First-principles data

formula  space group  functional  result
Be2CdZnTe4  P3m1  HISS+SOC  average electron effective mass 0.37 m0
Mn3PtTe8  R-3m  r2SCAN + SOC  magnetocrystalline anisotropy K 2.87 MJ/m³; MAE 1.9 meV per magnetic atom; magnetocrystalline anisotropy field μ₀H_A 22 T; magnetic hardness parameter 5.69; upper limit of the energy product 22 kJ/m³; spin magnetisation 0.33 T